* Ca2YAu3 (space group C2/m, no. 12): r²SCAN a-axis length 5.064 Å, b 15.37 Å, lattice constant c 3.589 Å
* Rb2Sb3Te6 (space group C2/m, no. 12), (010) surface plane: r2SCAN+rVV10 (remark: perhaps lowered by a distortion) γ_surf 0.2 J m⁻²
* YRh5 (space group P6/mmm, no. 191): r²SCAN avg. Bader charge (Y) 1.85 e, avg. Bader charge (Rh) -0.37 e
* CuNiGeS4 (space group Imma, no. 74): r²SCAN Cu-site V_zz 0.86 ×10²¹ V/m², quadrupole asymmetry parameter for copper 0.61, modulus of the copper nuclear quadrupole coupling e²Qq/h 4.60 MHz, highest pure quadrupole resonance frequency of copper 2.44 MHz, Ni-site V_zz -0.85 ×10²¹ V/m², quadrupole asymmetry parameter for nickel 0.84
* TiTaMn2 (space group Fm-3m, no. 225): r²SCAN reflectance at a wavelength of 450 nm 59 %, reflectance at a wavelength of 550 nm 55 %, reflectance at a wavelength of 633 nm 52 %, reflectance at a wavelength of 650 nm 52 %
* CaCu4Au8 (space group I4/mmm, no. 139): r²SCAN interband ε_2 at 0.5 eV 118, interband ε_2 at 0.75 eV 85, interband ε_2 at 1 eV 48, interband ε_2 at 1.25 eV 25, interband ε_2 at 1.5 eV 16, interband ε_2 at 2 eV 8.9
* NiAl(110) on top of C-terminated W2C(110): r2SCAN+rVV10 W_sep 2.83 J m⁻², metal–substrate work of adhesion W_a (not exceeding 2σ_metal) 2.83 J m⁻², Young's contact angle 65 °, interlayer distance at the interface 1.63 Å
* zinc blende InP (space group F-43m, no. 216), (H_i + O_P) complex: r²SCAN (remark: O_P–H_i(0) has rearranged away from the named sites) metastable (+1/0) donor level above the valence band 0.51 eV